YRh4Ga3 [P4/mmm]
functional: DFT (r2SCAN)
total spin moment: 0.00 μB per formula unit

Cr2Au5Si [Pbam]
functional: DFT (LDA)
remark: not the ground state
total magnetic moment: 7.32 μB/formula unit

CsLi2F3 [Cmc2_1]
functional: DFT (r2SCAN)
magnetic moment: 0.00 μB per formula unit

Mg3Fe2CuGe3 [P4/nmm]
functional: DFT (r2SCAN)
remark: the magnetic order is undecided
net magnetic moment: 5.02 μB/formula unit

CaB5As [P4mm]
functional: DFT (r2SCAN)
magnetic moment: 0.00 μB per formula unit

IrRh5Co4 [Cmmm]
functional: DFT (r2SCAN)
remark: not the ground state
net moment per formula unit: 13.66 μB

Cr2NiSn3 [Cmmm]
functional: BEEF-vdW
remark: another spin order may be lower
net magnetic moment per f.u.: 5.64 μ_B

CrZrV2O6 [R3]
functional: DFT (r2SCAN)
M_tot: 2.0 μB per formula unit

VMoCl6 [R-3]
functional: r²SCAN+U
net magnetic moment: 5.00 μB per formula unit

CaSiO3 [R-3m]
functional: hybrid DFT (HSE06)
net moment: 0.00 μB/formula unit

FeRh2Al3 [P4/mmm]
functional: DFT (r2SCAN)
net moment per formula unit: 0.00 μB

V28O43 [P2]
functional: DFT (r2SCAN)
magnetic moment per formula unit: 0.00 μB

MgHg3Te4 [P-43m]
functional: DFT (r2SCAN)
magnetic moment: 0.00 μB per formula unit

Cr3Si-type Nb3Al
functional: MS2
net moment: 0.00 μB/formula unit

YCoNi2 [R-3m]
functional: DFT (PBEsol)
magnetic moment: 1.41 μB/formula unit

PbYbF7 [P2_1]
functional: DFT (r2SCAN)
net moment: 1.00 μB/formula unit